{"formula": "LaMg₈Sb₆", "sg": "R3̄, rhombohedral", "xc": "r2SCAN+rVV10", "band center ε_5p − E_F of occupied Sb states [eV]": -3.25}
{"formula": "Ba₃Ti₂O₇", "sg": "Fmm2, orthorhombic", "case": "Oᵢ", "xc": "DD-RSH-CAM", "trap level E_t − E_v (+1/0) [eV]": 1.59, "trap depth E_c − E_t (+1/0) [eV]": 3.44, "trap level E_t − E_v (0/−2) [eV]": 3.19, "trap depth E_c − E_t (0/−2) [eV]": 1.84}
{"formula": "YTiZr₆", "sg": "P6̄m2, hexagonal", "xc": "r²SCAN", "electronic DOS in a window of about ±0.2 eV centered on the Fermi energy [states/eV per atom]": 0.706}
{"formula": "CaCrSi2O6", "sg": "Pbca", "xc": "r2SCAN+U shifted to the HSE06 gap", "index of refraction for a-polarized light (589 nm)": 1.70, "index of refraction for b-polarized light (589 nm)": 1.70, "n (E ∥ c, λ = 589 nm)": 1.68}
{"formula": "CsNaWS4", "sg": "P21/m", "xc": "r2SCAN+rVV10", "number of 5p electrons per cesium atom in filled states": 6.0, "band center ε_5p − E_VBM of occupied Cs states [eV]": -7.37, "number of 5d electrons per tungsten atom in filled states": 4.6, "number of 3p electrons per sulfur atom in filled states": 4.6, "band center ε_3p − E_VBM of occupied S states [eV]": -1.83}
{"formula": "VCr2C2", "sg": "Cmcm", "case": "(130) surface, ending in V over C", "xc": "r²SCAN", "E_surf [J/m²]": 2.0}
{"formula": "VCoRhGa", "sg": "F4̄3m, cubic", "xc": "r²SCAN", "mean atomic spin moment of vanadium including its induced spin density [μB]": 0.30, "mean atomic spin moment of cobalt including its induced spin density [μB]": 1.69}
{"formula": "TaMoCo4", "sg": "F-43m", "xc": "SevenNet-l3i5 (machine-learned potential)", "isotropic shear modulus μ (Hill approximation) [GPa]": 94.14, "Young's modulus E in the Hill approximation [GPa]": 248.0, "C11 [GPa]": 324.5, "C12 [GPa]": 176.9, "C44 [GPa]": 110.8, "isotropic Poisson ratio (VRH)": 0.317}
{"formula": "NaBiW₂O₈", "sg": "P1̄, triclinic", "xc": "r2SCAN+rVV10", "formation energy [eV atom⁻¹]": -2.2}
{"formula": "MgCdC₂N₄", "sg": "R3̄m, rhombohedral", "xc": "WC", "calculated min. direct gap [eV]": 2.958}
{"formula": "GaHfS", "sg": "P4/nmm, tetragonal", "xc": "r²SCAN", "optical absorption per unit volume of a small spherical particle in water between 400 and 700 nm [μm²/μm³]": 16, "optical absorption per unit volume of a small spherical particle in water between 700 and 1350 nm [μm²/μm³]": 8.1}
{"formula": "(101̄0)-oriented GdNiP surface", "sg": "P6₃/mmc, hexagonal", "case": "top layer half a layer of Gd, then NiP", "xc": "r²SCAN", "atom-projected moment m of the Gd atoms closest to the surface [μB]": 7.13}